At the r²SCAN level, Cu2O3 (space group Fdd2) shows a highest polar longitudinal optical phonon frequency of 657 1/cm.

At the r²SCAN level, CuYSe2 (space group No. 12) shows a highest polar longitudinal optical phonon frequency of 236 1/cm.